crystal & symmetry & method & remark & conventional cell volume (16 atoms) [Å³] & volume per atom [Å³] \\
\hline
VMnFeCo & F$\bar{4}$3m & DFT (PBEsol) & doubtful & 180.5 & 11.28 \\